Simulation summary

Task: estimate the DFT (PBEsol) result for PbSb2O6 (P-31m) (-4.5% biaxial strain in the (0001) plane).
Answer: hole mass (harmonic mean over directions) 0.601 m_e, energy relative to the unstrained cell 53.43 meV/atom and mean in-plane stress, positive in tension -13.05 GPa

Task: estimate the GLLB-SC result for zincblende CdTe (F-43m).
Answer: hole mass (harmonic mean over directions) 0.193 m_e
Experimentally, it has a hole mass of 0.75 m_e (zincblende).

Q: What does DFT (PBEsol) give for In4AlP4As (I-4m2)?
A: The hole mass (harmonic mean over directions) is 0.143 m_e, the shear modulus (Hill average) is 33.00 GPa, the Young's modulus (Hill average) is 85.24 GPa, the elastic constant C11 is 120.2 GPa and the elastic constant C12 is 31.73 GPa.

Q: What does DFT-LDA give for InGaSSe (Pmn21) (+2% biaxial strain in the (001) plane) (remark: doubtful: it relaxed to a cell whose proportions differ from the given one's by over 8%)?
A: The hole mass (harmonic mean over directions) is 0.510 m_e, the energy relative to the unstrained cell is 3.856 meV/atom and the mean in-plane stress, positive in tension is 1.339 GPa.

Q: What does HSE06 hybrid DFT give for LiGeP (R3m) (remark: doubtful)?
A: The hole mass (harmonic mean over directions) is 0.279 m_e.

Q: What does r2SCAN+D3(BJ)-ATM give for Rb2AgBiCl6 (I4/m)?
A: The hole mass (harmonic mean over directions) is 0.538 m_e.

Task: estimate the r2SCAN+D4 result for CaInAlTe4 (P4/nbm).
Answer: hole mass (harmonic mean over directions) 0.515 m_e and highest zone-centre vibration of the computed cell 330.7 cm⁻¹

Q: What does DFT (PBEsol) give for KBiF4 (I4_1/amd)?
A: The hole mass (harmonic mean over directions) is 3.404 m_e, the shear modulus (Hill average) is 25.22 GPa, the Young's modulus (Hill average) is 66.87 GPa, the elastic constant C11 is 89.88 GPa and the elastic constant C12 is 45.49 GPa.

Q: What does DFT (PBEsol) give for K2NaTaO8 (I-42m)?
A: The hole mass (harmonic mean over directions) is 3.244 m_e, the elastic constant C11 is 89.60 GPa, the elastic constant C12 is 17.19 GPa, the elastic constant C13 is 20.89 GPa and the elastic constant C33 is 35.70 GPa.

Task: estimate the DFT (PBEsol) result for Cu6V2S4TeSe3 (Cm) (+0.5% biaxial strain in the (001) plane).
Answer: hole mass (harmonic mean over directions) 0.524 m_e, energy relative to the unstrained cell 0.190 meV/atom and mean in-plane stress, positive in tension 0.371 GPa

Q: What does rVV10 give for C34H44 (P-1) (remark: doubtful: the cell isn't fully relaxed)?
A: The hole mass (harmonic mean over directions) is 6.800 m_e.

Q: What does r2SCAN meta-GGA give for InGaAl2P3Sb (Cm)?
A: The hole mass (harmonic mean over directions) is 0.238 m_e, the highest zone-centre vibration of the computed cell is 430.3 cm⁻¹ and the energy of mixing from In2Al2P3Sb and Ga2Al2P3Sb in the Cm structure is -5.633 meV/atom.

Task: estimate the WC result for Y2VPO8 (I-4m2).
Answer: hole mass (harmonic mean over directions) 3.944 m_e

Task: estimate the revTPSS result for RbKNaSb (P-6m2).
Answer: hole mass (harmonic mean over directions) 0.718 m_e

Task: estimate the r2SCAN+rVV10 result for double perovskite La2FeCoO6 (R-3) (remark: doubtful).
Answer: hole mass (harmonic mean over directions) 3.634 m_e

Q: What does DFT-LDA give for BaAlInPo4 (P422)?
A: The hole mass (harmonic mean over directions) is 0.191 m_e.

Task: estimate the SG4 result for C3H6CrN2O6 (P2_1/m) (-1.5% biaxial strain parallel to (001)) (remark: doubtful).
Answer: hole mass (harmonic mean over directions) 4.947 m_e

Task: estimate the HISS result for Cu2ZrS3 (C2/m).
Answer: hole mass (harmonic mean over directions) 0.788 m_e

Q: What does rVV10 give for C12H8N2O4 (P-1) (remark: doubtful)?
A: The hole mass (harmonic mean over directions) is 5.187 m_e.

Task: estimate the r2SCAN meta-GGA result for Ba3La3YO9 (R3).
Answer: hole mass (harmonic mean over directions) 1.555 m_e and energy of mixing from Ba3Y4O9 and Ba3La4O9 in the R3 structure 17.60 meV/atom

Task: estimate the rev-vdW-DF2 result for C14H8O2 (P2_1/c) (remark: doubtful).
Answer: hole mass (harmonic mean over directions) 7.637 m_e

Q: What does r2SCAN+D4 give for C7H4Cl2O (P2_1) (+3% biaxial strain parallel to (001))?
A: The hole mass (harmonic mean over directions) is 3.469 m_e.

Task: estimate the TASK result for KLuO2 (P63/mmc).
Answer: hole mass (harmonic mean over directions) 1.420 m_e

Q: What does optB88-vdW give for NaAg2InCl6 (R3) (remark: doubtful)?
A: The hole mass (harmonic mean over directions) is 2.603 m_e.